## triclinic P4 Pd1 Si4 (P1)
r²SCAN results
minimum Si–P interatomic distance: 2.22 Å
minimum Pd–Si interatomic distance: 2.35 Å

## monoclinic As2 K2 Mo1 O9 (P21/c)
r2SCAN+SOC results
valence-band spin splitting: 0.00 meV
linear spin-splitting coefficient for holes: 0.00 eV Å
conduction-band spin splitting: 0.00 meV
conduction-band spin-splitting coefficient α: 0.00 eV Å

## monoclinic Br1 Ca1 O2 (C2/m)
r2SCAN+SOC results
valence-band spin splitting: 0.00 meV
linear spin-splitting coefficient for holes: 0.00 eV Å
conduction-band spin splitting: 0.00 meV
conduction-band spin-splitting coefficient α: 0.00 eV Å

## monoclinic ordered Hf0.5Zr0.5PtSn (Pm)
r²SCAN results
average volume per atom: 21.4 Å³ per atom

## hexagonal Ba1 F2 (P-62m)
r²SCAN results
conduction-band density-of-states effective mass: 0.67 mₑ
300 K effective density of conduction-band states NC: 1.4e+19 per cm³
energy separation to the next conduction band: 1.19 eV
effective mass (holes): 5.6 mₑ
effective hole mass for density of states calculations: 19 mₑ
effective density of states in the valence band at 300 K: 2.1e+21 per cm³

## Tl2SnCl2F2 (I4/mmm)
r2SCAN+rVV10 results
E_hull: 92 meV per atom
E_coh per atom: 3.45 eV/atom
density: 6.12 g/cm^3
heat of formation with spin-orbit effects included: -1.592 eV/atom

## calcium orthovanadate (100) [C2/m] with a HfSiS(001) [P4/nmm] overlayer
r2SCAN+rVV10 results
shortest interfacial contact distance: 2.20 Å
interfacial dipole energy: 1.47 eV

## AgIn0.25Al0.75Te2 (I-42d), disordered solid solution
r2SCAN+rVV10 results
heat of mixing: 2.1 meV per atom
ΔH_mix/[x(1 − x)]: 0.045 eV per shared site
density: 5.52 g/cm^3
deviation from Vegard's law, (V − V_Vegard)/V_Vegard: 0.0 %

## rhombohedral C1 Ge2 Si1 (R3m)
GAM results
electronic DOS in a window of about ±0.4 eV centered on the Fermi energy: 0.079 states/eV per atom

## orthorhombic ordered Ta0.25Nb0.75W0.5Mo1.5 (Immm)
r²SCAN results
L* value: 82
CIELAB a*: 1
b* value: -1
colour coordinate C* (CIELAB): 1

## monoclinic ordered Hf0.5Zr0.5SSe (Cm)
sX-LDA results
calculated bandgap energy: 1.01 eV

## tetragonal O1 S4 Sr5 (I4)
r2SCAN+rVV10 shifted to the HSE06 gap results
direct absorption onset at α = 1 μm⁻¹: 4.01 eV
calculated excess of the optical onset over the energy gap: 0.37 eV
direct absorption onset at α = 10 μm⁻¹: 4.24 eV
α_direct at λ = 589 nm: 0.00 per μm
theoretical maximum power conversion efficiency of a 0.5 μm thick solar cell from direct absorption: 0.0 %

## rhombohedral F6 Ni1 Rb2 Tl1 (R-3)
r2SCAN+U results
effective mass of electrons in the (001) plane: 0.90 mₑ
me* along c: 1.9 mₑ

## monoclinic ordered In1.5Ga0.5S2Te (Cm)
r²SCAN results
remark: doubtful: the average over energy may be far from the value at the Fermi level itself, and can even change the other way
electronic DOS in a window of about ±0.2 eV centered on the Fermi energy: 0.055 states/eV per atom

## orthorhombic Mg1 Se4 Sn1 Sr1 (Fdd2), based on the r²SCAN-rVV10 crystal structure
G0W0 from r2SCAN, plus r2SCAN's shift by spin-orbit coupling results
calculated bandgap energy: 3.34 eV
measured: Mg1 Se4 Sn1 Sr1 (orthorhombic): band gap 1.8 eV

## two-layer Li2Pt(OH)6 slab
r2SCAN+rVV10 results
work of separation W_sep: 0.772 J/m2
shear-mode force constant per unit area: 194 GPa/nm
interlayer distance between facing atomic planes: 0.799 Å